{"compound": "Sc5CoIn4", "space_group": "P4/mmm", "method": "DFT (r2SCAN)", "mean Sc Bader volume [Å3]": 13.1, "mean Co Bader volume [Å3]": 22.6, "mean In Bader volume [Å3]": 30.6}
{"compound": "YCrO3", "space_group": "C2/c, No. 15", "method": "r2SCAN+U", "mean Y Bader volume [Å3]": 12.4, "mean Cr Bader volume [Å3]": 7.4, "mean O Bader volume [Å3]": 11.8}
{"compound": "Zr5Pb3As", "space_group": "P63/mcm, No. 193", "method": "DFT (r2SCAN)", "mean Zr Bader volume [Å3]": 17.1, "mean Pb Bader volume [Å3]": 30.7, "mean As Bader volume [Å3]": 22.6}
{"compound": "Cs3Rh2H9", "space_group": "P63/mmc, No. 194", "method": "DFT (r2SCAN)", "mean Cs Bader volume [Å3]": 39.4, "mean Rh Bader volume [Å3]": 18.8, "mean H Bader volume [Å3]": 10.1}
{"compound": "La2IrZn3Ge4", "space_group": "P-4m2, No. 115", "method": "DFT (r2SCAN)", "mean La Bader volume [Å3]": 22.2, "mean Ir Bader volume [Å3]": 23.3, "mean Zn Bader volume [Å3]": 15.1, "mean Ge Bader volume [Å3]": 20.2}
{"compound": "YAuZn4", "space_group": "Cmcm, No. 63", "method": "DFT (r2SCAN)", "mean Y Bader volume [Å3]": 16.0, "mean Au Bader volume [Å3]": 23.8, "mean Zn Bader volume [Å3]": 16.8}
{"compound": "Ca2Pd4Ga3", "space_group": "Cmce", "method": "DFT (r2SCAN)", "mean Ca Bader volume [Å3]": 13.2, "mean Pd Bader volume [Å3]": 21.8, "mean Ga Bader volume [Å3]": 15.8}
{"compound": "Pu2ClF4", "space_group": "R-3m, No. 166", "method": "r2SCAN+U", "mean Pu Bader volume [Å3]": 19.5, "mean Cl Bader volume [Å3]": 27.2, "mean F Bader volume [Å3]": 12.4}
{"compound": "CaAg4Ga2", "space_group": "R-3m, No. 166", "method": "DFT (r2SCAN)", "mean Ca Bader volume [Å3]": 14.6, "mean Ag Bader volume [Å3]": 20.5, "mean Ga Bader volume [Å3]": 20.6}
{"compound": "KYP2S6", "space_group": "P-1, No. 2", "method": "DFT (r2SCAN)", "mean K Bader volume [Å3]": 20.7, "mean Y Bader volume [Å3]": 15.1, "mean P Bader volume [Å3]": 10.8, "mean S Bader volume [Å3]": 30.5}
{"compound": "Ca2LaSnO", "space_group": "P4/mmm", "method": "DFT (r2SCAN)", "mean Ca Bader volume [Å3]": 14.8, "mean La Bader volume [Å3]": 24.8, "mean Sn Bader volume [Å3]": 49.5, "mean O Bader volume [Å3]": 15.0}
{"compound": "Ti3Cu2Au", "space_group": "P4mm, No. 99", "method": "DFT (r2SCAN)", "mean Ti Bader volume [Å3]": 12.2, "mean Cu Bader volume [Å3]": 16.4, "mean Au Bader volume [Å3]": 20.8}
{"compound": "Nb2Ni5Te6", "space_group": "P-1, No. 2", "method": "DFT (r2SCAN)", "mean Ni Bader volume [Å3]": 12.7, "mean Nb Bader volume [Å3]": 14.4, "mean Te Bader volume [Å3]": 32.9}
{"compound": "Cs2HgPtCl6", "space_group": "I4/mmm, No. 139", "method": "r2SCAN+rVV10", "mean Cs Bader volume [Å3]": 38.4, "mean Hg Bader volume [Å3]": 21.3, "mean Pt Bader volume [Å3]": 18.7, "mean Cl Bader volume [Å3]": 29.6}
{"compound": "Li2B12H12", "space_group": "P21/c, No. 14", "method": "DFT (r2SCAN)", "mean Li Bader volume [Å3]": 3.8, "mean B Bader volume [Å3]": 6.7, "mean H Bader volume [Å3]": 11.2}
{"compound": "rock salt NpTe", "method": "r2SCAN+rVV10", "mean Np Bader volume [Å3]": 24.2, "mean Te Bader volume [Å3]": 37.4}